Calculated properties

compound & space group & functional & magnitude of m$_{s}$(Ti) with SOC [μ_B] \\
\hline
Hf$_{2}$TiRh & P4/mmm & r²SCAN & 1.29 \\